{"compound": "ErNiSn", "space_group": "Pnma, no. 62", "method": "r²SCAN", "ratio of absorption cross-section to particle volume for a small sphere suspended in water at wavelengths of 400 to 700 nm [μm²/μm³]": 16, "ratio of absorption cross-section to particle volume for a small sphere suspended in water at wavelengths of 700 to 1350 nm [μm²/μm³]": 6.8}
{"compound": "La4RhZn", "space_group": "F-43m", "method": "r²SCAN", "ratio of absorption cross-section to particle volume for a small sphere suspended in water at wavelengths of 400 to 700 nm [μm²/μm³]": 19, "ratio of absorption cross-section to particle volume for a small sphere suspended in water at wavelengths of 700 to 1350 nm [μm²/μm³]": 3.6}
{"compound": "Ca2PdCuSb2", "space_group": "P-6m2, no. 187", "method": "r²SCAN", "ratio of absorption cross-section to particle volume for a small sphere suspended in water at wavelengths of 400 to 700 nm [μm²/μm³]": 17, "ratio of absorption cross-section to particle volume for a small sphere suspended in water at wavelengths of 700 to 1350 nm [μm²/μm³]": 9.0}
{"compound": "Y2CuGa5", "space_group": "I4mm, no. 107", "method": "r²SCAN", "ratio of absorption cross-section to particle volume for a small sphere suspended in water at wavelengths of 400 to 700 nm [μm²/μm³]": 11, "ratio of absorption cross-section to particle volume for a small sphere suspended in water at wavelengths of 700 to 1350 nm [μm²/μm³]": 3.1}
{"compound": "Y3PdSn3Ge2", "space_group": "P-62m, no. 189", "method": "r²SCAN", "ratio of absorption cross-section to particle volume for a small sphere suspended in water at wavelengths of 400 to 700 nm [μm²/μm³]": 14, "ratio of absorption cross-section to particle volume for a small sphere suspended in water at wavelengths of 700 to 1350 nm [μm²/μm³]": 6.0}
{"compound": "Mo2AsP3", "space_group": "Cm", "method": "r²SCAN", "ratio of absorption cross-section to particle volume for a small sphere suspended in water at wavelengths of 400 to 700 nm [μm²/μm³]": 6.7, "ratio of absorption cross-section to particle volume for a small sphere suspended in water at wavelengths of 700 to 1350 nm [μm²/μm³]": 2.1}
{"compound": "ScMgIr2Ga2", "space_group": "P-3m1, no. 164", "method": "r²SCAN", "ratio of absorption cross-section to particle volume for a small sphere suspended in water at wavelengths of 400 to 700 nm [μm²/μm³]": 15, "ratio of absorption cross-section to particle volume for a small sphere suspended in water at wavelengths of 700 to 1350 nm [μm²/μm³]": 4.6}
{"compound": "Y3Al4Si2", "space_group": "P-62m", "method": "r²SCAN", "ratio of absorption cross-section to particle volume for a small sphere suspended in water at wavelengths of 400 to 700 nm [μm²/μm³]": 11, "ratio of absorption cross-section to particle volume for a small sphere suspended in water at wavelengths of 700 to 1350 nm [μm²/μm³]": 3.3}